First-principles data

Pr₂NCl₃ [Ibam], n-type carriers by DFT-HSE06 => Seebeck coefficient at 900 K (doping 1e+18 per cm³) -743 μV/K, Seebeck coefficient at 900 K (doping 1e+19 per cm³) -544 μV/K, Seebeck coefficient at 900 K (doping 1e+20 per cm³) -347 μV/K, Seebeck coefficient at 900 K (doping 1e+21 per cm³) -155 μV/K